Cl on O's site in KTaP2O6(P2O7) [P212121] (site 4a at 0.1 0.4 0.92, in the growth that favours it most) was studied in r²SCAN with HSE06 band edges (remark: further charges may be stable), where its E_form (E_F at midgap) equals -0.36 eV.
Oxygen-site nitrogen in CsLiSO4 [Pnma] (Wyckoff position 4c at (0.27, 0.25, 0.73), growth conditions giving the defect its lowest formation energy) was studied in r²SCAN with HSE06 band edges (remark: The perfect crystal gains by a distortion that a defect or a carrier set off in another calculation, so it is probably unstable at 0 K, and these numbers are for the undistorted form), where its E_form (E_F at midgap) equals 3.07 eV.
N on Te's site in CsAgHfTe3 [P21/m] (site 2e at 0.53 0.25 0.87, in the growth that favours it most) was studied in r²SCAN+rVV10 with HSE06 band edges, where its E_form (E_F at midgap) equals 0.77 eV.
Within r²SCAN with HSE06 band edges, a missing oxygen atom in BeSeO3·H2O [P2_12_12_1] (4a position (0.23, 0.42, 0.14), optimal growth conditions for forming this defect) (remark: further charges may be stable) is found to have an E_form (E_F at midgap) of 2.89 eV.
Within r²SCAN with HSE06 band edges, calcium-site lanthanum in β-Ca3N2 (at the allowed chemical potentials that minimize its formation energy) (remark: further charges may be stable) is found to have an E_form (E_F at midgap) of -0.30 eV.
Within r²SCAN+rVV10 with HSE06 band edges, a thallium self-interstitial in Tl3BSe3 [P2_1/m] (at the allowed chemical potentials that minimize its formation energy) is found to have an E_form (E_F at midgap) of 1.42 eV.
Sulfur-site phosphorus in 3R β-CuSCN [R3m] (assuming phase equilibrium with the bulk decomposition products) was studied in r²SCAN with HSE06 band edges, where its E_form (E_F at midgap) equals 0.91 eV.
Within r²SCAN with HSE06 band edges, phosphorus-site selenium in β-ZnP2 [P2_1/c] (4e site at (0.38, 0.57, 0.72), most favorable growth conditions for the defect) is found to have an E_form (E_F at midgap) of 1.56 eV.